First-principles data

trigonal Pb3 Se1 Te2 [P-3m1, trigonal] | HSE06 hybrid DFT | volume of the unit cell 196.6 Å³ | number of atoms in the cell 6